Calculated properties

When Fe3Al2 [Fdd2] is calculated with phonons alone in PBEsol, with the spins held in order, at 300 K, the electron mean free path due to electron-phonon scattering at 300 K is 5.4 nm and the resistivity due to electron-phonon scattering at 300 K is 40.82 μΩ·cm.
When orthorhombic MnCoSi is calculated with phonons alone in PBEsol, with the spins held in order, at 300 K, the electron mean free path due to electron-phonon scattering at 300 K is 5.8 nm and the resistivity due to electron-phonon scattering at 300 K is 55.61 μΩ·cm.